At the LDA level, ScAlN2 in P4/mmm shows a unit cell volume of 38.61 Å³ and a number of formula units Z of 1.
According to LDA, WMoS2Te2 in P3m1 has a cell volume of 120.4 Å³ and a number of formula units Z of 1.